Formula & Symmetry & Theory & Remark & Result \\
\hline
LaYCN2O2 & P3m1 & SevenNet-l3i5 (machine-learned potential) & - & cell volume 108.7 Å³; number of atoms in the cell 7; volume per atom 15.53 Å³ \\
Li4SO & P4/mmm & PET-OMat-S+D3(BJ) (machine-learned potential) & - & unit cell volume (Z = 1) 65.36 Å³; volume per atom 10.89 Å³ \\
In3AlNSb3 & Amm2 & HSE12s & - & unit-cell volume (16 atoms) 444.1 Å³ \\
Ba2SrSi6N2O12 & P3 & r2SCAN & - & volume of the conventional unit cell (Z = 1) 309.3 Å³ \\
Al2BiSbO8 & Cmmm & HSE06 & - & volume of the conventional unit cell 253.7 Å³; number of atoms in the cell 24; volume per atom 10.57 Å³ \\
Y3AgAl3Ge2 & P-62m & PBEsol & - & unit cell volume 178.8 Å³; number of atoms in the cell 9 \\
perovskite SrFeO3 & - & r2SCAN & - & unit cell volume 56.38 Å³; number of formula units Z 1 \\
Pb3HfTi2O9 & P4mm & mBEEF & doubtful: it relaxed to a cell whose proportions differ from the given one's by over 8% & volume of the unit cell 213.9 Å³; number of formula units Z 1 \\
LiCuGa2S4 & Fmm2 & SevenNet-0 (machine-learned potential) & - & cell volume (Z = 4) 624.6 Å³ \\
Si2GeO6 & C2 & rigid-ion Morse (force field) & - & unit cell volume 247.3 Å³; number of formula units Z 2 \\
Ga2In3N5 & C2/m & HSE06 & - & unit cell volume 226.3 Å³; number of formula units Z 2 \\
RhCuAl4 & P4/mmm & PBEsol & - & volume of the unit cell (Z = 1) 97.73 Å³ \\
InGa2AlAs4 & Pmm2 & PBEsol & - & cell volume V 192.0 Å³; number of formula units Z 1 \\
antiperovskite Mn3CuN & Pm-3m & MACE-MPA-0 (machine-learned potential) & not the ground state & volume of the unit cell 55.45 Å³; number of formula units Z 1 \\
Hg4STe3 & R3m & PET-OMAD-S (machine-learned potential) & - & unit cell volume (hexagonal axes) 773.6 Å³; number of formula units Z 3 \\
NiAs-type AlP & P63/mmc & LDA & - & cell volume V 62.49 Å³; number of atoms in the cell 4 \\
CaZrIrAl & F-43m & HSE06 & - & unit cell volume 288.6 Å³; number of formula units Z 4; volume per atom 18.03 Å³ \\
Hf4NiAs & I422 & r2SCAN & - & cell volume 220.9 Å³; number of formula units Z 2 \\
GaAlPBi & Pmm2 & PBEsol & - & unit-cell volume (Z = 1) 101.9 Å³; volume per atom 25.47 Å³ \\
Ba2As & R-3m & r²SCAN+rVV10 & - & unit cell volume (hexagonal axes, Z = 3) 472.1 Å³ \\
CrVO3 & R32 & PBE & - & cell volume (hexagonal axes, Z = 6) 296.0 Å³ \\
LaCuO3 & R-3c & r²SCAN+rVV10 & - & unit cell volume (hexagonal axes) 340.8 Å³; number of atoms in the cell 30 \\
YAu2O4 & C2/c & r2SCAN & - & volume of the unit cell 360.4 Å³; number of atoms in the cell 28 \\
zinc-blende InP & - & r²SCAN+rVV10 & - & unit-cell volume (8 atoms) 203.9 Å³ \\
LaAuGe & P6_3/mmc & MACE-MPA-0 (machine-learned potential) & - & unit cell volume (6 atoms) 147.7 Å³ \\
CaCrP2O7 & P21/c & r²SCAN+U & - & unit cell volume (44 atoms) 552.2 Å³; volume per atom 12.55 Å³ \\
Cd4ZnHgTe6 & Pm & PET-OMAD-S (machine-learned potential) & - & unit cell volume 398.4 Å³; number of atoms in the cell 12; volume per atom 33.20 Å³ \\
KRaBiO4 & I4mm & r2SCAN & - & unit cell volume 248.4 Å³; number of atoms in the cell 14; volume per atom 17.74 Å³ \\
Li2ZnSi4 & I-4 & r2SCAN & - & unit cell volume (28 atoms) 457.8 Å³ \\
KCl2 & C2/m & PET-OMat-S (machine-learned potential) & - & unit cell volume 404.6 Å³; number of formula units Z 4 \\
Ca2Sc2CAs2 & P-6m2 & PET-MAD-S 1.6 (machine-learned potential) & - & conventional cell volume 163.2 Å³; number of atoms in the cell 7 \\
SnGeSe4 & Cmmm & HSEsol & - & cell volume V 297.7 Å³; number of atoms in the cell 12 \\